Simulation summary

- GePb3C3Sn (space group R3m): DFT (PBE) unit cell volume (hexagonal axes, 24 atoms) 532.7 Å³
- TiMoW2Ge8 (space group Pm): PET-MAD-S 1.6 (machine-learned potential) unit cell volume (Z = 1) 189.8 Å³
- K4CdV5O15Cl (space group P4): DFT (r2SCAN) unit cell volume (Z = 1) 441.0 Å³
- Co4Pd3Ni (space group Immm): DFT (PBEsol) unit cell volume (Z = 2) 194.1 Å³
- Cs2SiCl5Br (space group I4mm): DFT (PBEsol) unit-cell volume (Z = 2) 534.5 Å³
- Sr2TaNO3 (space group Cmcm): hybrid DFT (HSE06) conventional cell volume 411.7 Å³, number of atoms in the cell 28
- Li2Al5H (space group I4mm): DFT (r2SCAN) unit cell volume (Z = 2) 235.8 Å³, volume per atom 14.74 Å³
- potassium dicyanamide (space group C2): DFT (r2SCAN) unit cell volume (Z = 2) 223.0 Å³
- MgNi2O4 (space group Fddd): DFT (PBE) (remark: not the ground state) unit cell volume 571.9 Å³, number of formula units Z 8
- niningerite (magnesium sulfide): DFT (PBEsol) unit cell volume (8 atoms) 138.8 Å³, volume per atom 17.35 Å³
- TaMo3N4 (space group P-6m2): DFT (r2SCAN) unit cell volume 81.54 Å³, number of atoms in the cell 8
- Ca4Dy2NiAl2O11 (space group Immm): DFT (r2SCAN) unit cell volume 461.6 Å³, number of formula units Z 2, volume per atom 11.54 Å³
- barium carbide (space group C2/m): rMS-RPBEl cell volume V 290.8 Å³, number of formula units Z 4
- CuMoF6 (space group R-3): DFT (r2SCAN) unit cell volume (hexagonal axes, 24 atoms) 304.0 Å³
- Ti3PbO (space group Pm-3m): SevenNet-0 (machine-learned potential) unit cell volume 75.65 Å³, number of atoms in the cell 5, volume per atom 15.13 Å³
- IrCu2Al3 (space group P4/mmm): PET-OMat-S (machine-learned potential) volume of the unit cell 80.54 Å³, number of formula units Z 1, volume per atom 13.42 Å³
- CsInMo2O8 (space group P-3m1): MACE-MPA-0 (machine-learned potential) cell volume 267.6 Å³, number of formula units Z 1
- SrAgBi (space group P4/nmm): r2SCAN+rVV10 volume of the unit cell (Z = 2) 175.6 Å³
- Hf2ZrC3 (space group P-3m1): DFT (r2SCAN) unit cell volume 76.14 Å³, number of formula units Z 1
- NdMg2Cd (space group Fm-3m): DFT (r2SCAN) unit cell volume (Z = 4) 382.9 Å³
- MnGeAs2 (space group I-42d): PBE+U unit cell volume 400.6 Å³, number of atoms in the cell 16
- Sr3Bi2O8 (space group R-3m): MS-B86bl cell volume (hexagonal axes, Z = 3) 692.0 Å³
- CeThSb2N2 (space group P4mm): DFT (r2SCAN) unit-cell volume 138.2 Å³, number of formula units Z 1
- CsRbCdMg2O4 (space group Cm): MACE-MPA-0+D3(BJ) (machine-learned potential) volume of the conventional unit cell (Z = 2) 305.5 Å³, volume per atom 16.97 Å³